First-principles data

MACE-MPA-0 (machine-learned potential) gives Pb4SeTe3 (P-1) a unit cell volume of 272.5 Å³ and a number of formula units Z of 1. rev-vdW-DF2 gives titanite (CaTiSiO5) (C2/c) a unit cell volume (32 atoms) of 370.6 Å³ and a volume per atom of 11.58 Å³. optB88-vdW predicts that Hg3Al3S3I2Br (P31m) has a cell volume of 353.8 Å³ and a number of formula units Z of 1. HSE06 predicts that Ti2Pd2GaSb (titanium palladium gallium antimonide) (Pmn2_1) has a unit-cell volume of 220.4 Å³ and a number of formula units Z of 2. r2SCAN+rVV10 gives CaY2PPo2 (P-3m1) a unit cell volume of 172.4 Å³ and a number of atoms in the cell of 6. PET-OMat-S (machine-learned potential) predicts that Mn3FeNi2 (P4/mmm) has a unit cell volume of 72.37 Å³ and a number of formula units Z of 1. HSE06 predicts that Hf2AlC MAX phase (P6_3/mmc) has a unit cell volume (Z = 2) of 132.9 Å³. PBEsol predicts that Th2GeO6 (Ccce) has a volume of the unit cell of 472.7 Å³ and a number of atoms in the cell of 36. rigid-ion Morse (force field) predicts that Mg2TiO4 (P-3m1) has a cell volume V of 165.1 Å³, a number of atoms in the cell of 14 and a volume per atom of 11.79 Å³. PET-OMAD-S (machine-learned potential) gives CrMoO6 (chromium molybdenum oxide) (P4mm) a volume of the unit cell of 108.8 Å³ and a number of atoms in the cell of 8. PBE predicts that Si2SnGe (P-4m2) has a cell volume of 99.51 Å³ and a number of formula units Z of 1. r2SCAN predicts that CaMnS2 (calcium manganese sulfide) (P4/nmm) has a volume of the conventional unit cell of 183.1 Å³ and a number of formula units Z of 2. BEEF-vdW predicts that TiNbAgAl5 (P4/mmm) has a unit-cell volume (Z = 1) of 132.4 Å³. r2SCAN predicts that Ba3MgAu5 intermetallic (Pmmn) has a unit cell volume of 522.9 Å³ and a number of atoms in the cell of 18. rVV10 gives Hg6Se5S (C2) a volume of the conventional unit cell (24 atoms) of 652.1 Å³. PBEsol predicts that Nb3Co3Cu2Al4 intermetallic (C222) has a cell volume of 333.7 Å³ and a number of formula units Z of 2.